{"formula": "Mg4TaN4", "sg": "C2/m", "xc": "r2SCAN meta-GGA", "conventional cell volume (108 atoms) [Å³]": 1295}
{"formula": "cubic rhodium monotelluride (RhTe)", "sg": "Fm-3m", "xc": "PET-OMAD-S (machine-learned potential)", "unit-cell volume (Z = 4) [Å³]": 160.0}
{"formula": "monoclinic CuTe3TlZr", "sg": "P21/m", "xc": "r2SCAN+rVV10", "unit cell volume [Å³]": 347.4, "number of atoms in the cell": 12, "volume per atom [Å³]": 28.95}
{"formula": "double perovskite Ba2MoNiO6", "xc": "DFT (PBEsol)", "remark": "not the ground state", "unit cell volume [Å³]": 507.7, "number of atoms in the cell": 40}
{"formula": "Nd2Cu2O5", "sg": "Pbam", "xc": "r2SCAN meta-GGA", "volume of the unit cell [Å³]": 214.9, "number of atoms in the cell": 18}
{"formula": "orthorhombic PbPoS3", "sg": "Pnma", "xc": "r2SCAN+rVV10", "unit-cell volume [Å³]": 517.6, "number of formula units Z": 4}
{"formula": "CdSnAsP", "sg": "Cc", "xc": "r2SCAN meta-GGA", "volume of the unit cell (Z = 4) [Å³]": 430.2}
{"formula": "rhombohedral Br6CaNa2Sn", "sg": "R3", "xc": "vdW-DF", "conventional cell volume (hexagonal axes, Z = 3) [Å³]": 1025}